DFT results

formula  symmetry  method  result
YSe2S  Cmcm, no. 63  r2SCAN+rVV10  ΔE_hull 0.0 meV atom⁻¹; E_coh 4.69 eV/atom; D(EF) 0.15 per eV per atom; γ_band 1.36 mJ/(mol K²); theoretical density 5.29 g/cm3
Ni3Al2  P4/mmm  r²SCAN  ΔE_hull 59 meV atom⁻¹; E_coh 4.75 eV/atom; D(EF) 0.54 per eV per atom; γ_band 6.35 mJ/(mol K²); theoretical density 6.66 g/cm3
La2YAs3  P-3m1, no. 164  r2SCAN+rVV10  ΔE_hull 12 meV atom⁻¹; E_coh 5.48 eV/atom; D(EF) 0.05 per eV per atom; γ_band 0.66 mJ/(mol K²); theoretical density 5.90 g/cm3
Tm4Os7Ge6  Im-3m, no. 229  r²SCAN  ΔE_hull 8 meV atom⁻¹; D(EF) 0.87 per eV per atom; γ_band 35.0 mJ/(mol K²); theoretical density 14.34 g/cm3; total magnetic moment without the 4f contribution 0.97 μB per formula unit; formation energy per atom including spin-orbit coupling -0.522 eV/atom
FeHC5O4  C2/m, no. 12  r²SCAN  ΔE_hull 166 meV atom⁻¹; E_coh 5.86 eV/atom; D(EF) 0.05 per eV per atom; γ_band 1.3 mJ/(mol K²); theoretical density 2.70 g/cm3
Ba8Au5Ge  I-4, no. 82  r²SCAN  ΔE_hull 39 meV atom⁻¹; E_coh 3.33 eV/atom; D(EF) 0.74 per eV per atom; γ_band 24.5 mJ/(mol K²); theoretical density 6.98 g/cm3; formation energy per atom including spin-orbit coupling -0.668 eV/atom
Ti4AuC2  Cmcm, no. 63  r²SCAN  ΔE_hull 60 meV atom⁻¹; E_coh 6.09 eV/atom; D(EF) 0.50 per eV per atom; γ_band 8.26 mJ/(mol K²); theoretical density 7.32 g/cm3; formation energy per atom including spin-orbit coupling -0.767 eV/atom
Ba3Ni2P4  C2/m, no. 12  r²SCAN  ΔE_hull 108 meV atom⁻¹; E_coh 4.15 eV/atom; D(EF) 0.42 per eV per atom; γ_band 8.82 mJ/(mol K²); theoretical density 5.03 g/cm3
Ca3Cu3Al8  C2/m, no. 12  r²SCAN  ΔE_hull 87 meV atom⁻¹; E_coh 3.60 eV/atom; D(EF) 0.32 per eV per atom; γ_band 10.5 mJ/(mol K²); theoretical density 3.40 g/cm3
TaNi14Zn  P4/mmm  r²SCAN  ΔE_hull 54 meV atom⁻¹; E_coh 4.74 eV/atom; D(EF) 0.98 per eV per atom; γ_band 37.1 mJ/(mol K²); theoretical density 10.04 g/cm3; formation energy per atom including spin-orbit coupling -0.082 eV/atom
Pd7Sb  Fm-3m, no. 225  r²SCAN  ΔE_hull 11 meV atom⁻¹; E_coh 4.14 eV/atom; D(EF) 1.22 per eV per atom; γ_band 23.04 mJ/(mol K²); theoretical density 11.59 g/cm3; formation energy per atom including spin-orbit coupling -0.227 eV/atom
Cs3Pu3SnS8  R-3m, no. 166  r2SCAN+rVV10  ΔE_hull 46 meV atom⁻¹; E_coh 4.43 eV/atom; D(EF) 0.51 per eV per atom; γ_band 18.0 mJ/(mol K²); theoretical density 5.38 g/cm3; formation energy per atom including spin-orbit coupling -1.651 eV/atom